DFT results

According to r2SCAN, IrCuIn4 (space group I4/mcm, no. 140) has a convex hull distance ΔE_hull of 59 meV/atom, a crystal binding energy relative to isolated atoms of 3.58 eV/atom, a DOS at E_F of 0.48 per eV per atom, an unenhanced Sommerfeld coefficient γ of 6.78 mJ/(mol K²), a theoretical density of 9.89 g/cm^3 and a formation energy E_f calculated with spin–orbit coupling (SOC) of -0.136 eV/atom.
According to r2SCAN, Co2Ta9Se6 (space group P-62m, no. 189) has a convex hull distance ΔE_hull of 16 meV/atom, a crystal binding energy relative to isolated atoms of 6.24 eV/atom, a DOS at E_F of 0.42 per eV per atom, an unenhanced Sommerfeld coefficient γ of 16.8 mJ/(mol K²), a theoretical density of 11.4 g/cm^3 and a formation energy E_f calculated with spin–orbit coupling (SOC) of -0.586 eV/atom.
At the r²SCAN+rVV10 level, Am5S6 (space group C2/m) shows a convex hull distance ΔE_hull of 28 meV/atom, a crystal binding energy relative to isolated atoms of 5.07 eV/atom, a DOS at E_F of 0.73 per eV per atom, an unenhanced Sommerfeld coefficient γ of 18.9 mJ/(mol K²), a theoretical density of 8.33 g/cm^3 and a formation energy E_f calculated with spin–orbit coupling (SOC) of -2.206 eV/atom.
At the r2SCAN level, InN (space group F-43m) shows a convex hull distance ΔE_hull of 13 meV/atom, a crystal binding energy relative to isolated atoms of 3.68 eV/atom, a DOS at E_F of 0.002 per eV per atom, an unenhanced Sommerfeld coefficient γ of 0.010 mJ/(mol K²) and a theoretical density of 6.85 g/cm^3. Experimentally, it has a density of 6.97 g/cm³ (cubic, X-ray). Experimentally, InN (P63mc) has a cohesive energy of 3.86 eV per atom (heats of formation).
At the r2SCAN level, EuMgNi2Ge2 (space group P-3m1, no. 164) shows a convex hull distance ΔE_hull of 5 meV/atom, a crystal binding energy relative to isolated atoms of 4.03 eV/atom, a DOS at E_F of 0.59 per eV per atom, an unenhanced Sommerfeld coefficient γ of 8.40 mJ/(mol K²) and a theoretical density of 6.98 g/cm^3.
At the PBEsol+DMFT level, cubic perovskite BaNbO3 (space group Pm-3m, no. 221) (+1% biaxial strain in the (111) plane, other dimensions held) shows an electronic specific heat coefficient of 4.700 mJ/(mol K²).
At the r2SCAN level, RhZn (space group C2/m) shows a convex hull distance ΔE_hull of 77 meV/atom, a crystal binding energy relative to isolated atoms of 3.81 eV/atom, a DOS at E_F of 0.39 per eV per atom, an unenhanced Sommerfeld coefficient γ of 1.82 mJ/(mol K²) and a theoretical density of 10.31 g/cm^3.
According to r2SCAN, Ba4Nb14O23 (space group Cmmm, no. 65) has a convex hull distance ΔE_hull of 0.0 meV/atom, a crystal binding energy relative to isolated atoms of 6.74 eV/atom, a DOS at E_F of 0.24 per eV per atom, an unenhanced Sommerfeld coefficient γ of 23.4 mJ/(mol K²) and a theoretical density of 6.83 g/cm^3.